DFT results

Compound & Space group & Case & expt. & Method & Result \\
\hline
Sr2CaTe3 & P-3m1 & calculated at 300 K & - & r2SCAN+rVV10 & frequency below which heat is carried in 100 nm grains (50%) 64 cm-1; frequency below which heat is carried in 100 nm grains (90%) 96 cm-1 \\
orthorhombic As2O5 & - & - & bulk modulus = 78.1 GPa & DFT (r2SCAN) & bulk modulus 97 GPa \\
ScPSe2S2 & P-1 & calculated at 300 K & - & r2SCAN+rVV10 & lattice thermal conductivity (a) 3.2 W/(m K); lattice thermal conductivity (b) 2.2 W/(m K); lattice thermal conductivity (c) 0.81 W/(m K) \\
C2H3KS3 & P21/c & (101) surface, ending in H over H (out of CH), CH (out of KCHS), S, S, KS (out of KCHS), C (out of CH) and H & - & r2SCAN+rVV10 & tensile surface stress averaged over directions 0.1 N/m \\